## Mg₂HfPd₈ [C2/m, #12]
DFT-r2SCAN results
hull distance: 55 meV per atom
crystal binding energy relative to isolated atoms: 4.48 eV per atom
DOS(EF): 0.46 per eV per atom
Sommerfeld constant without mass enhancement: 12.0 mJ/(mol K²)
mass density: 10.43 g cm⁻³
formation energy E_f calculated with spin–orbit coupling (SOC): -0.610 eV per atom

## YNiGa₃ [Pnma, #62]
DFT-r2SCAN results
hull distance: 15 meV per atom
crystal binding energy relative to isolated atoms: 4.08 eV per atom
DOS(EF): 0.34 per eV per atom
Sommerfeld constant without mass enhancement: 4.00 mJ/(mol K²)
mass density: 6.95 g cm⁻³

## Ca₃Ni [Pnma, #62]
DFT-r2SCAN results
hull distance: 7 meV per atom
crystal binding energy relative to isolated atoms: 2.78 eV per atom
DOS(EF): 0.69 per eV per atom
Sommerfeld constant without mass enhancement: 6.56 mJ/(mol K²)
mass density: 2.30 g cm⁻³

## La₆AgSn [I4/mmm, #139]
DFT-r2SCAN results
hull distance: 60 meV per atom
crystal binding energy relative to isolated atoms: 4.00 eV per atom
DOS(EF): 0.76 per eV per atom
Sommerfeld constant without mass enhancement: 14.32 mJ/(mol K²)
mass density: 6.75 g cm⁻³
formation energy E_f calculated with spin–orbit coupling (SOC): -0.285 eV per atom

## Fe₂NbIn [P4/mmm, #123]
DFT-r2SCAN results
hull distance: 148 meV per atom
crystal binding energy relative to isolated atoms: 4.45 eV per atom
DOS(EF): 0.55 per eV per atom
Sommerfeld constant without mass enhancement: 5.16 mJ/(mol K²)
mass density: 8.63 g cm⁻³

## CaYPd₆ [P6̄m2, #187]
DFT-r2SCAN results
hull distance: 54 meV per atom
crystal binding energy relative to isolated atoms: 4.52 eV per atom
DOS(EF): 0.45 per eV per atom
Sommerfeld constant without mass enhancement: 8.48 mJ/(mol K²)
mass density: 9.21 g cm⁻³

## La₂Ni₂Al [Immm, #71]
DFT-r2SCAN results
hull distance: 24 meV per atom
crystal binding energy relative to isolated atoms: 4.55 eV per atom
DOS(EF): 0.75 per eV per atom
Sommerfeld constant without mass enhancement: 8.85 mJ/(mol K²)
mass density: 6.72 g cm⁻³

## PdAg₃ [I4/mmm, #139]
DFT-r2SCAN results
hull distance: 0.0 meV per atom
crystal binding energy relative to isolated atoms: 3.25 eV per atom
DOS(EF): 0.26 per eV per atom
Sommerfeld constant without mass enhancement: 2.44 mJ/(mol K²)
mass density: 10.76 g cm⁻³

## SrFe₂Si₂ [Fddd, #70]
DFT-r2SCAN results
hull distance: 149 meV per atom
crystal binding energy relative to isolated atoms: 4.30 eV per atom
DOS(EF): 0.45 per eV per atom
Sommerfeld constant without mass enhancement: 5.30 mJ/(mol K²)
mass density: 4.71 g cm⁻³

## YAg₅Zn₂ [Immm, #71]
DFT-r2SCAN results
hull distance: 81 meV per atom
crystal binding energy relative to isolated atoms: 2.79 eV per atom
DOS(EF): 0.36 per eV per atom
Sommerfeld constant without mass enhancement: 6.88 mJ/(mol K²)
mass density: 8.42 g cm⁻³

## NiAl₃ [Pnma, #62]
DFT-r2SCAN results
hull distance: 0.0 meV per atom
crystal binding energy relative to isolated atoms: 4.27 eV per atom
DOS(EF): 0.26 per eV per atom
Sommerfeld constant without mass enhancement: 2.48 mJ/(mol K²)
mass density: 4.05 g cm⁻³
expt.: density = 3.957 g/cm³ (X-ray)

## NdFeSi [P4/nmm, #129]
DFT-r2SCAN results
hull distance: 67 meV per atom
DOS(EF): 0.68 per eV per atom
Sommerfeld constant without mass enhancement: 4.80 mJ/(mol K²)
mass density: 6.42 g cm⁻³
total magnetic moment without the 4f contribution: 0.00 μB per formula unit